formula & symmetry & case & method & remark & result \\
\hline
ZrTaRh2 & Amm2 & - & r²SCAN & - & interband ε2 (3 eV) 18; interband ε2 (5 eV) 15 \\
HfZrGa & Fmmm & at 300 K & r²SCAN & metallic, and in good metals electrons carry most of the heat; the lattice part leaves out scattering by electrons, so may be too high & lattice thermal conductivity (a) 8.7 W/(m K); lattice thermal conductivity (b) 7.3 W/(m K); lattice thermal conductivity (c) 7.7 W/(m K) \\
HgMoO4 & C2/c & - & r²SCAN & - & shear modulus 33.8 GPa; Young's modulus 87.6 GPa; Poisson ratio 0.30; density 7.24 g/cm³; hydrostatic bulk modulus 55.9 GPa; universal anisotropy index 1.9 \\
Sb2Te2S & R-3m & - & r2SCAN+rVV10 & - & rms displacement along one axis at 0 K (Sb) 0.044 Å; rms displacement along one axis at 0 K (Te) 0.041 Å; rms displacement along one axis at 0 K (S) 0.064 Å \\
Bi2SO6 & Ccce & - & PBEsol & - & mean electronic relative permittivity 5.260; long-wavelength refractive index (mean over directions) 2.293 \\
CaNi3Ge2 & P63/mmc & - & r²SCAN & - & plasma frequency 5.03 eV; rms Fermi velocity 5.93 ×10⁵ m/s; resistivity times mean free path 12.4 ×10⁻¹⁶ Ω m²; lowest plasma frequency 1.74 eV; highest plasma frequency 6.04 eV; resistivity times mean free path along best axis 8.88 ×10⁻¹⁶ Ω m² \\
tetragonal TeO2(101) on top of cubic GeTe(100) & - & - & r2SCAN+rVV10 with HSE06 band edges & - & valence offset (film less substrate) -3.11 eV; conduction offset (film less substrate) 0.73 eV \\
Nb3Mg on amorphous HfO2 & - & - & r²SCAN & a learned potential made the glass; this method failed a lab check: effective work function on HfO₂ & effective work function 3.391 eV \\
TiNi9Sb2 & P4/mmm & - & r²SCAN & - & plasma frequency 2.65 eV; rms Fermi velocity 2.11 ×10⁵ m/s; resistivity times mean free path 16.2 ×10⁻¹⁶ Ω m²; lowest plasma frequency 1.68 eV; highest plasma frequency 3.02 eV; resistivity times mean free path along best axis 12.8 ×10⁻¹⁶ Ω m² \\
PrPtSi & I41md & - & r²SCAN & - & bulk modulus 121 GPa \\
RbRhUS3 & Cmcm & - & r²SCAN & - & volume 24.1 Å³/atom \\
BaCa2Bi2 & P-3m1 & at T = 300 K & r2SCAN+rVV10 & - & lattice thermal conductivity (a) 3.0 W/(m K); lattice thermal conductivity (b) 3.0 W/(m K); lattice thermal conductivity (c) 3.1 W/(m K) \\